r²SCAN predicts that GaB<sub>5</sub>As<sub>6</sub> (Pmm2) has a unit cell volume (12 atoms) of 180.3 Å³.
PET-MAD-S 1.6 (machine-learned potential) gives InScO<sub>3</sub> (P6<sub>3</sub>/mmc) a unit cell volume (10 atoms) of 127.8 Å³.
r2SCAN+D3(BJ) predicts that cuprite cuprous oxide has a unit cell volume of 76.69 Å³ and a number of formula units Z of 2.
MACE-MPA-0 (machine-learned potential) gives BaRuN (P42/mmc) a cell volume of 126.8 Å³ and a number of atoms in the cell of 6.
PBE0 predicts that BaSr2F6 (P-62m) has a unit-cell volume of 143.6 Å³, a number of formula units Z of 1 and a volume per atom of 15.96 Å³.
TM predicts that Al<sub>2</sub>Ga<sub>2</sub>PAsSb<sub>2</sub> (Amm2) (remark: doubtful: the cell isn't fully relaxed) has a cell volume V of 396.8 Å³, a number of formula units Z of 2 and a volume per atom of 24.80 Å³.
r²SCAN predicts that BeZn<sub>2</sub>S<sub>2</sub>Se (P3m1) has a cell volume of 113.3 Å³ and a number of formula units Z of 1.
PET-MAD-S 1.6 (machine-learned potential) gives PbCdTe<sub>2</sub> (P4/mmm) a volume of the conventional unit cell (Z = 1) of 127.1 Å³ and a volume per atom of 31.77 Å³.
r²SCAN gives PdCu<sub>2</sub> (I4/mmm) a unit cell volume of 75.78 Å³ and a number of atoms in the cell of 6.
PBE0 predicts that lanthanum copper oxytelluride (P4/nmm) has a cell volume (Z = 2) of 164.2 Å³.
PET-MAD-S 1.6 (machine-learned potential) predicts that MgZnO<sub>2</sub> (P-6m2) has a cell volume of 44.55 Å³ and a number of formula units Z of 1.
r²SCAN gives Cu2ZnGeSTe3 (Amm2) a unit cell volume of 798.5 Å³ and a number of formula units Z of 4.
r²SCAN predicts that LuPt<sub>7</sub> (Fm-3m) has a unit cell volume (32 atoms) of 512.5 Å³ and a volume per atom of 16.01 Å³.
LDA gives NaCl-type lanthanum monoselenide a unit cell volume of 215.4 Å³ and a number of atoms in the cell of 8.
r2SCAN+SOC gives InAl<sub>2</sub>NAs<sub>2</sub> (Imm2) a unit cell volume of 236.3 Å³ and a number of formula units Z of 2.
r²SCAN gives MgNi<sub>3</sub>B<sub>2</sub> (Cccm) a cell volume (24 atoms) of 237.1 Å³.
r2SCAN+rVV10 gives Cd2Pb2Sb3 (C2/m) a cell volume V of 835.8 Å³ and a number of atoms in the cell of 28.
MACE-MPA-0 (machine-learned potential) gives Pb2ZrTiO6 (P4/mmm) a unit cell volume of 137.0 Å³, a number of atoms in the cell of 10 and a volume per atom of 13.70 Å³.
SevenNet-l3i5 (machine-learned potential) predicts that Pb2NbSnO6 (P4/mmm) has a conventional cell volume of 140.3 Å³, a number of atoms in the cell of 10 and a volume per atom of 14.03 Å³.
SevenNet-l3i5 (machine-learned potential) gives LaYSc2Sb2 (Imma) a unit-cell volume of 658.0 Å³ and a number of atoms in the cell of 24.
PET-OMAD-S (machine-learned potential) gives HfSTe (F-43m) a unit cell volume of 1277 Å³ and a number of atoms in the cell of 48.
optB88-vdW predicts that Zr<sub>3</sub>Ge (Pm-3n) has a unit cell volume (8 atoms) of 164.0 Å³.
r²SCAN predicts that Sr3Ag4Ge4 (Immm) has a volume of the unit cell of 524.7 Å³ and a number of formula units Z of 2.
r²SCAN gives NiRhGe (P-62m) a cell volume V (9 atoms) of 115.9 Å³.
BEEF-vdW predicts that NbTiMo4 (Cmmm) has a volume of the unit cell of 194.8 Å³ and a number of atoms in the cell of 12.
r²SCAN gives La4Pd3PtP2As2O4 (Fmm2) a unit cell volume of 1174 Å³ and a number of formula units Z of 4.
r2SCAN+rVV10 gives Ag<sub>2</sub>Sc<sub>3</sub>AsTe<sub>4</sub> (R-3m) a unit-cell volume (hexagonal axes, 60 atoms) of 1483 Å³.
HSE06 gives TaNb<sub>5</sub>Ga<sub>2</sub>N<sub>2</sub> (Amm2) a unit cell volume of 286.4 Å³ and a number of atoms in the cell of 20.
r2SCAN+U gives CsFeO<sub>2</sub> (Ima2) a unit cell volume (48 atoms) of 900.0 Å³.
r2SCAN+D3(BJ) predicts that Ga<sub>6</sub>Al<sub>2</sub>Se<sub>5</sub>S<sub>3</sub> (P3m1) has a unit cell volume of 373.9 Å³, a number of formula units Z of 1 and a volume per atom of 23.37 Å³.
r2SCAN+D4 gives CdMgS<sub>2</sub> (P4/mmm) a conventional cell volume of 75.76 Å³ and a number of formula units Z of 1.
HSE06 gives BaMgTe<sub>2</sub>O<sub>7</sub> (Ama2) a volume of the conventional unit cell (44 atoms) of 625.7 Å³.